Al₅₀N₅₀ glass, Al-site Hf, site average
functional: DFT-HSE06
remark: this method failed its lab check in oxides; a learned potential made the glass; only 3 of 6 sites gave a value
defect U_eff, charge state 0: 0.29 eV

O₆₆.₆₇Te₃₃.₃₃ glass, electrons trapped by the film itself, site average
functional: DFT-HSE06
remark: this method failed its lab check; a learned potential made the glass
defect U_eff, charge state -1: -1.01 eV

Al₂₅Hf₁₂.₅O₆₂.₅ glass, H interstitial, site average
functional: DFT-HSE06
remark: this method failed its lab check; a learned potential made the glass; only 4 of 12 sites gave a value
defect U_eff, charge state 0: -3.13 eV

Al₄₀O₆₀ glass, C interstitial, site average
functional: DFT-HSE06
remark: this method failed its lab check; a learned potential made the glass
defect U_eff, charge state +2: 3.12 eV
defect U_eff, charge state +1: -0.54 eV
defect U_eff, charge state 0: 0.88 eV
defect U_eff, charge state -1: 0.33 eV
defect U_eff, charge state -2: 0.28 eV

O₇₅W₂₅ glass, O-site S, site average
functional: DFT-HSE06
remark: this method failed its lab check; a learned potential made the glass
defect U_eff, charge state +1: -1.05 eV

Al₂₀La₂₀O₆₀ glass, O-site As, site average
functional: DFT-HSE06
remark: this method failed its lab check; a learned potential made the glass
defect U_eff, charge state 0: -0.34 eV

amorphous Zr2Al2O7, C on Al's site, mean over sites
functional: DFT-HSE06
remark: this method failed its lab check; a learned potential made the glass
defect U_eff, charge state 0: -1.41 eV

O₆₆.₆₇Zr₃₃.₃₃ glass, Zr-site Pt, site average
functional: DFT-HSE06
remark: this method failed its lab check; a learned potential made the glass
defect U_eff, charge state 0: 1.72 eV
defect U_eff, charge state -1: -0.17 eV
defect U_eff, charge state -2: 1.95 eV
defect U_eff, charge state -3: -0.85 eV